First-principles data

When ScSiSe3 (R-3, rhombohedral) (temperature: 600, bands: hse06, carriers: electrons, doping: 19) is calculated with AMSET without the carriers' screening of phonons (r2SCAN's bands fitted to HSE06's, with spin-orbit coupling), the n-type Seebeck coefficient S (10¹⁹ cm⁻³, 600 K, AMSET) is -480 uV/K, the maximum n-type power factor at 600 K (AMSET) is 14.4 μW/(cm K²), the AMSET-calculated best-axis power factor (PF) at 600 K, maximized over electron concentration is 21.5 μW/(cm K²), the AMSET peak σS² along the most favourable axis divided by σS² along the least favourable axis at equal n-type doping and 600 K is 706.1 and the peak n-type ZT at 600 K with an assumed lattice thermal conductivity is 0.60.